DFT results

Task: estimate the r2SCAN result for Ce₂O₂S (space group P3̄m1).
Answer: magnetisation 0.25 T

Task: estimate the r2SCAN+U result for VF₃ (vanadium(III) fluoride) (space group I4₁/a).
Answer: magnetisation 0.33 T

Q: What does r2SCAN+U give for the cobalt rhodium fluoride CoRhF₆ (space group C2)?
A: The magnetisation is 0.50 T.

Task: estimate the r2SCAN result for the sodium manganese titanium selenide Na₂MnTiSe₄ (space group P2/m).
Answer: magnetisation 0.34 T and spin polarisation at Fermi level 100 %

Task: estimate the r2SCAN+U result for LiMoO₇P₂ (space group P2₁).
Answer: magnetisation 0.25 T

Q: What does r2SCAN give for RbReF6 (space group R-3m)?
A: The magnetisation is 0.18 T.

Task: estimate the r2SCAN+rVV10 result for ordered TaSe₀.₅S₁.₅ (space group P6̄m2).
Answer: magnetisation 0.13 T and spin polarisation at Fermi level -42 %

Q: What does r2SCAN give for WMnRu₂ intermetallic (space group Fm3̄m)?
A: The magnetisation is 0.97 T and the spin polarisation at Fermi level is -1 %.

Task: estimate the r2SCAN+U result for AsCeMnO₅ (space group C2/c).
Answer: magnetisation 0.52 T

Task: estimate the r2SCAN result for the barium titanium iridium oxide Ba₂TiIrO₆ (space group Fm3̄m).
Answer: magnetisation 0.091 T and spin polarisation at Fermi level -97 %

Task: estimate the r2SCAN result for Sr₆ZnAl₂ intermetallic (space group Immm).
Answer: magnetisation 0.021 T and spin polarisation at Fermi level -27 %

Task: estimate the r2SCAN+U result for CaNi₂O₁₀P₂ (space group Fddd).
Answer: magnetisation 0.09 T, size of the spin polarisation at Fermi level 5 % and lead of parallel spins over the best other order -22 meV per magnetic atom

Q: What does r2SCAN give for the potassium sodium iridium oxide K₃Na₂IrO₆ (space group C2/m)?
A: The magnetisation is 0.14 T and the spin polarisation at Fermi level is 100 %.

Task: estimate the r2SCAN+U result for BaFe₇MnO₂₄Sr₇ (space group R3m).
Answer: magnetisation 0.79 T and spin polarisation at Fermi level 54 %

Task: estimate the r2SCAN result for VCrMnAl intermetallic (space group F4̄3m).
Answer: magnetisation 0.67 T and spin polarisation at Fermi level -64 %

Q: What does r2SCAN give for the calcium scandium rhodium oxide Ca₂ScRhO₆ (space group P2₁/c)?
A: The magnetisation is 0.20 T and the spin polarisation at Fermi level is -100 %.

Task: estimate the r2SCAN+rVV10 result for the sodium bismuth vanadium selenide Na₃Bi₂VSe₆ (space group C2/m).
Answer: magnetisation 0.079 T

Q: What does r2SCAN give for Y3Fe2Ru4 (space group P-1)?
A: The magnetisation is 0.45 T and the spin polarisation at Fermi level is -15 %.

Q: What does r2SCAN give for pyrochlore-type O₃PbTc?
A: The magnetisation is 0.42 T and the spin polarisation at Fermi level is 96 %.

Q: What does r2SCAN give for the magnesium osmium fluoride MgOsF₆ (space group R3̄)?
A: The magnetisation is 0.23 T.

Q: What does r2SCAN give for the lithium gallium chromium selenide LiGaCr₄Se₈ (space group F4̄3m)?
A: The magnetisation is 0.47 T.

Task: estimate the r2SCAN+U result for the francium sodium cerium fluoride Fr₂NaCeF₆ (space group Fm3̄m).
Answer: magnetisation 0.058 T

Q: What does r2SCAN+rVV10 give for Fr2NaNpCl6 (space group Fm-3m)?
A: The magnetisation is 0.15 T.

Q: What does r2SCAN give for the europium manganese hydride EuMnH₅ (space group Pnma)?
A: The magnetisation is 0.96 T and the spin polarisation at Fermi level is 91 %.